Simulation summary

crystal; space group; theory; convex hull distance ΔE_hull [meV per atom]; E_coh [eV atom⁻¹]; N(E_F) [per eV per atom]; band-structure Sommerfeld coefficient γ_band [mJ/(mol K²)]; ρ [g/cm3]; formation energy per atom including spin-orbit coupling [eV atom⁻¹]
Sc4RuPt3 intermetallic; P4/mmm; DFT (r2SCAN); 16; 6.10; 0.46; 8.72; 10.4; -1.143
HfZrTiNi2Pd2As4; Pm; DFT (r2SCAN); 7; 4.99; 0.12; 3.2; 8.67; -0.833
Nb2Mn3Ir; C2/m; DFT (r2SCAN); 29; 5.21; 0.91; 12.84; 10.01; -0.275
calcium gold gallium germanide Ca2Au3GaGe4; P-4m2; DFT (r2SCAN); 76; 3.72; 0.22; 5.2; 8.44; -0.458